Calculated properties

When CaAu2GaAl in P4/nmm is calculated with DFT (r2SCAN), the energy above the convex hull is 14 meV atom⁻¹, the cohesive energy E_c is 3.72 eV/atom, the DOS at E_F is 0.38 per eV per atom, the Sommerfeld parameter γ from the bare DOS at E_F is 4.45 mJ/(mol K²), the ρ is 8.72 g cm⁻³ and the formation energy E_f calculated with spin–orbit coupling (SOC) is -0.668 eV/atom.
We ran r2SCAN+rVV10 on Ni5PdSe12 in C2/m and found that its energy above the convex hull is 16 meV atom⁻¹, its cohesive energy E_c is 3.74 eV/atom, its DOS at E_F is 0.40 per eV per atom, its Sommerfeld parameter γ from the bare DOS at E_F is 17.1 mJ/(mol K²) and its ρ is 6.54 g cm⁻³.